Computed values

| Crystal | Symmetry | Theory | ΔE_hull [meV/atom] | Cohesive energy [eV atom⁻¹] | ρ_calc [g/cm3] |
|---|---|---|---|---|---|
| Rb2LiNbCl6 | C2/m | r2SCAN+rVV10 | 21 | 3.80 | 3.16 |